DFT results

- trigonal TlSrMnBr6 in P-3, No. 147: r2SCAN+U+rVV10 mean Bader basin volume (Tl) 27.0 Å³, mean Bader basin volume (Sr) 20.0 Å³, mean Bader basin volume (Mn) 12.6 Å³, mean Bader basin volume (Br) 38.8 Å³
- orthorhombic La5IrSb2 in Pnma, No. 62: r2SCAN+rVV10 mean Bader basin volume (La) 26.1 Å³, mean Bader basin volume (Ir) 35.1 Å³, mean Bader basin volume (Sb) 41.2 Å³
- tetragonal LaZrTaIr2 in I-4m2, No. 119: r2SCAN mean Bader basin volume (La) 22.5 Å³, mean Bader basin volume (Zr) 14.2 Å³, mean Bader basin volume (Ta) 16.9 Å³, mean Bader basin volume (Ir) 28.0 Å³
- tetragonal Ca5MgCu in P4/mmm, No. 123: r2SCAN mean Bader basin volume (Ca) 21.1 Å³, mean Bader basin volume (Mg) 70.2 Å³, mean Bader basin volume (Cu) 59.0 Å³
- monoclinic CsGaSnS4 in P21/m, No. 11: r2SCAN+rVV10 mean Bader basin volume (Cs) 38.6 Å³, mean Bader basin volume (Ga) 12.4 Å³, mean Bader basin volume (Sn) 18.2 Å³, mean Bader basin volume (S) 33.4 Å³
- Sc3Ir4Sn in R-3m: r2SCAN mean Bader basin volume (Sc) 9.4 Å³, mean Bader basin volume (Ir) 22.4 Å³, mean Bader basin volume (Sn) 15.5 Å³
- tetragonal MgHf2Rh2 in P4/mbm, No. 127: r2SCAN mean Bader basin volume (Mg) 7.5 Å³, mean Bader basin volume (Hf) 14.9 Å³, mean Bader basin volume (Rh) 27.3 Å³
- monoclinic TiCrSi4 in P2, No. 3: r2SCAN mean Bader basin volume (Ti) 9.2 Å³, mean Bader basin volume (Cr) 10.6 Å³, mean Bader basin volume (Si) 14.3 Å³